First-principles data

orthorhombic Ba<sub>2</sub>IrO<sub>3</sub> (space group Immm, no. 71)
functional: r²SCAN
optical absorption per unit volume of a small spherical particle in water between 400 and 700 nm: 18 μm²/μm³
optical absorption per unit volume of a small spherical particle in water between 700 and 1350 nm: 6.8 μm²/μm³